Calculated properties

Crystal & Symmetry & Theory & Result \\
\hline
HfSnSe₄ & C2/m, No. 12 & r2SCAN+rVV10 & minimum hafnium–selenium bond distance d_min 2.67 Å; minimum tin–selenium bond distance d_min 2.69 Å \\
FrAuGa & Cmce, No. 64 & DFT (r2SCAN) & minimum gold–gallium bond distance d_min 2.48 Å; minimum francium–gold bond distance d_min 3.79 Å \\
ScMn₂Al₁₀ & Cmcm, No. 63 & DFT (r2SCAN) & minimum manganese–aluminum bond distance d_min 2.53 Å; d_NN(Al–Al) 2.59 Å; minimum scandium–aluminum bond distance d_min 3.07 Å \\
BeIn₂Br₄ & P2₁/m, No. 11 & r2SCAN+rVV10 & minimum beryllium–bromine bond distance d_min 2.18 Å; minimum indium–bromine bond distance d_min 3.13 Å \\
Sr₁₆Ti₈O₃₁ & P-1, No. 2 & r2SCAN+U & minimum titanium–oxygen bond distance d_min 1.86 Å; minimum strontium–oxygen bond distance d_min 2.46 Å \\
MgZn₁₂Ga₆ & R-3, No. 148 & DFT (r2SCAN) & minimum zinc–gallium bond distance d_min 2.73 Å; d_NN(Zn–Zn) 2.75 Å; minimum magnesium–zinc bond distance d_min 2.79 Å \\
C₁₆H₄N₄Cl₄ & P-1, No. 2 & r2SCAN+rVV10 & minimum carbon–hydrogen bond distance d_min 1.08 Å; minimum carbon–nitrogen bond distance d_min 1.29 Å; d_NN(C–C) 1.38 Å; minimum carbon–chlorine bond distance d_min 1.72 Å \\
In₄Sn₂Bi & R-3m, No. 166 & DFT (r2SCAN) & d_NN(In–In) 3.30 Å; minimum indium–tin bond distance d_min 3.34 Å; d_NN(Bi–Bi) 3.39 Å \\
Tl2Sr(SeO4)2 & R-3m & DFT (r2SCAN) & minimum selenium–oxygen bond distance d_min 1.64 Å; minimum strontium–oxygen bond distance d_min 2.61 Å; minimum thallium–oxygen bond distance d_min 2.67 Å \\
NiPt₃Al & Cmcm, No. 63 & DFT (r2SCAN) & minimum platinum–aluminum bond distance d_min 2.58 Å; minimum nickel–platinum bond distance d_min 2.59 Å \\
Ca₂AlO₃Br & P4/nmm, No. 129 & r2SCAN+rVV10 & minimum aluminum–oxygen bond distance d_min 1.79 Å; minimum calcium–oxygen bond distance d_min 2.25 Å; minimum calcium–bromine bond distance d_min 2.97 Å \\
La₃Cu₄Sn₄ & Immm, No. 71 & DFT (r2SCAN) & d_NN(Cu–Cu) 2.52 Å; minimum copper–tin bond distance d_min 2.67 Å; minimum lanthanum–tin bond distance d_min 3.16 Å \\
LuNiAl & P-62m & DFT (r2SCAN) & minimum nickel–aluminum bond distance d_min 2.49 Å; minimum lutetium–nickel bond distance d_min 2.79 Å \\
KOsOBr₄ & C2/m, No. 12 & r2SCAN+rVV10 & minimum osmium–oxygen bond distance d_min 1.88 Å; minimum osmium–bromine bond distance d_min 2.49 Å; minimum potassium–bromine bond distance d_min 3.25 Å \\
WB2 & R-3m & DFT (r2SCAN) & d_NN(B–B) 1.81 Å; minimum tungsten–boron bond distance d_min 2.25 Å \\
SmBi2O4I & P4/mmm & DFT (r2SCAN) & minimum bismuth–oxygen bond distance d_min 2.25 Å; minimum samarium–oxygen bond distance d_min 2.44 Å; minimum bismuth–iodine bond distance d_min 3.66 Å \\
La₂InN₃ & C2/c, No. 15 & DFT (r2SCAN) & minimum indium–nitrogen bond distance d_min 2.11 Å; minimum lanthanum–nitrogen bond distance d_min 2.38 Å \\
KFeAsF₆ & C2, No. 5 & r2SCAN+U & minimum arsenic–fluorine bond distance d_min 1.82 Å; minimum iron–fluorine bond distance d_min 1.92 Å; minimum potassium–fluorine bond distance d_min 2.59 Å \\
KIO3 & R3c & DFT (r2SCAN) & minimum iodine–oxygen bond distance d_min 1.82 Å; minimum potassium–oxygen bond distance d_min 2.82 Å \\
Mg₂WIr₅B₂ & P4/mbm, No. 127 & DFT (r2SCAN) & minimum iridium–boron bond distance d_min 2.15 Å; minimum tungsten–iridium bond distance d_min 2.66 Å; minimum magnesium–boron bond distance d_min 2.73 Å \\
Hf₅Ru₆Al & Immm, No. 71 & DFT (r2SCAN) & minimum hafnium–ruthenium bond distance d_min 2.69 Å; minimum ruthenium–aluminum bond distance d_min 2.76 Å \\
La2NiP2 & P63/mmc & DFT (r2SCAN) & minimum nickel–phosphorus bond distance d_min 2.38 Å; minimum lanthanum–phosphorus bond distance d_min 2.98 Å \\
Sc₄PdSnO & Cmcm, No. 63 & DFT (r2SCAN) & minimum scandium–oxygen bond distance d_min 2.16 Å; minimum scandium–palladium bond distance d_min 2.61 Å; minimum scandium–tin bond distance d_min 2.86 Å \\
Li₂CePmSe₄ & P2/m, No. 10 & DFT (r2SCAN) & minimum lithium–selenium bond distance d_min 2.88 Å; minimum promethium–selenium bond distance d_min 2.94 Å; minimum cerium–selenium bond distance d_min 2.96 Å \\